Computed values

With r2SCAN with HSE06 band edges, we obtain for interstitial O in triclinic WO3 (space group P-1) (in the growth that favours it most) a formation energy (charge +2, Fermi level at VBM) of -0.28 eV, a formation energy (charge 0, Fermi level at VBM) of 2.87 eV, a formation energy (charge -1, Fermi level at VBM) of 5.70 eV and a formation energy (charge -2, Fermi level at VBM) of 7.83 eV.

With DFT-r2SCAN, we obtain for orthorhombic Nb14TiZr (space group Cmmm) a CIELAB lightness of 78, a colour parameter a* of 2, a CIELAB b* of 0.00 and a C*ab of 2.

With DFT-r2SCAN, we obtain for orthorhombic BiFe2La5 (space group Fmmm) (remark: metallic, and in good metals electrons carry most of the heat) a K/G of 2.04, a vl of 3.08 km/s, a transverse sound velocity of 1.67 km/s, an average speed of sound of 1.87 km/s, a Debye temperature of 178 K and a glass limit of κ_lat of 0.37 W/(m K).

With DFT-r2SCAN, we obtain for orthorhombic Pt5NiCo6 (space group Immm) a Co 3d projected DOS at the Fermi level (states/eV per Co atom) of 0.80, a Ni 3d projected DOS at the Fermi level (states/eV per Ni atom) of 0.46 and a Pt 5d projected DOS at the Fermi level (states/eV per Pt atom) of 0.27.

With DFT-r2SCAN, we obtain for monoclinic NiMo (space group P2_1/m) a formation enthalpy of 0.01 eV/atom.

Calculations on triclinic MnSb2F12 (space group P-1) with r2SCAN+U+rVV10 yield an elastic constant C24 of -4.3 GPa, an elastic constant C25 of -2.6 GPa, an elastic constant C26 of 0.1 GPa, an elastic constant C34 of 0.5 GPa, an elastic constant C35 of 0.4 GPa and an elastic constant C36 of -0.9 GPa.

With r2SCAN+rVV10, we obtain for melt-quenched amorphous Al0.72Si0.18Ca0.1O1.54 (remark: a learned potential made the glass) a density of 2.96 g/cm³.

With r2SCAN+rVV10, we obtain for orthorhombic LaAs2 (lanthanum diarsenide) (space group Cmce) an interband imaginary permittivity ε″ at 0.5 eV of 31, an interband imaginary permittivity ε″ at 0.75 eV of 23, an interband imaginary permittivity ε″ at 1 eV of 13, an interband imaginary permittivity ε″ at 1.25 eV of 8.2, an interband imaginary permittivity ε″ at 1.5 eV of 6.8 and an interband imaginary permittivity ε″ at 2 eV of 8.7.